compound	space group	system	theory	result	measured
CAS2 (CaAl2Si2O8)	#4	-	DFT-r2SCAN	Pugh ratio (K/G) 1.73; longitudinal wave speed cL 7.12 km s⁻¹; speed of sound (transverse waves) 4.07 km s⁻¹; vm 4.52 km s⁻¹; characteristic Debye temperature Θ 570 K; minimum lattice thermal conductivity 1.5 W m-1 K-1	CaAl2Si2O8 (Ca-feldspar, P-1): longitudinal speed of sound 7.05 km/s; CaAl2Si2O8 (P-1): Debye temperature 546 K (298 K, from elastic constants); CaAl2Si2O8 (anorthite, P-1): transverse speed of sound 3800 m/s (298 K, average over crystal directions)
Mo2CrMn3	R-3m	+1% biaxial strain in the (0001) plane	DFT-PBEsol	lowest Γ-point phonon frequency excluding acoustic modes (imaginary reported as negative) 133.4 1/cm	-
Fm-3m HfN(100) on Cmce Ba5Sb4(001)	-	-	r2SCAN+rVV10	shortest interatomic distance across the interface 2.81 Å; interface dipole 0.23 eV	-
YCu2Sb2	Cmcm	-	DFT-r2SCAN	average volume per atom 21 Å^3/atom	-